Calculations on Li2TeS3 [P21/c] with derived from diffusion Monte Carlo on cohesion (with LDA's fixed nodes) and from the RPA on formation and cohesion (on r2SCAN's orbitals) yield a shortfall of the RPA's cohesive energy of 0.10 eV per atom.
Calculations on Si$_3$B$_{22}$C$_4$ [Cm, monoclinic] with derived from diffusion Monte Carlo on cohesion (with LDA's fixed nodes) and from the RPA on formation and cohesion (on r2SCAN's orbitals) yield a shortfall of the RPA's cohesive energy of 0.39 eV per atom.